Calculated properties

Ba3ThF10 (Cmcm); r²SCAN; d_NN(Th–F): 2.25 Å; d_NN(Ba–F): 2.64 Å
Rb2AuBr7 (I4/mmm); r2SCAN+rVV10; d_NN(Au–Br): 2.46 Å; nearest-neighbour Br–Br distance: 2.55 Å; d_NN(Rb–Br): 3.97 Å
SrLaRhO4 (I4mm); r²SCAN; d_NN(Rh–O): 1.99 Å; d_NN(La–O): 2.32 Å; d_NN(Sr–O): 2.42 Å
Mg2Sn2As3P (C2); r2SCAN+rVV10; d_NN(Sn–P): 2.53 Å; d_NN(Mg–P): 2.54 Å; d_NN(Sn–As): 2.60 Å